At the DFT (PBEsol) level, LaRhSiH (space group P4/nmm, tetragonal) shows a resistivity ρ at 300 K of 40.0 μΩ·cm.
According to r2SCAN meta-GGA, Li₂CdGeSe₄ (space group Pmn2₁, orthorhombic) has a theoretical density of 4.32 g/cm³, an energy above the lowest-energy combination of other phases of -22 meV atom⁻¹ and a cohesion energy of 3.17 eV atom⁻¹. As measured, Li2CdGeSe4 (orthorhombic) has a density of 4.357 g/cm³ (X-ray density).
According to MACE-MPA-0 (machine-learned potential), WCo₂Ag (space group P4/mmm, tetragonal) has a heat of formation of 0.47 eV atom⁻¹.
At the DFT (PBE) level, BaMgGe (space group P4/nmm, tetragonal) shows a shear modulus G of 23 GPa and a Young's modulus of 56 GPa.